Calculated properties

(NH4)3Fe(PO3F)2F2 (P21/m) was studied in HSE06, where its calculated band gap equals 4.24 eV.

Ni2IrCu (Cmmm) was studied in HSE06, where its calculated band gap equals 0.00 eV.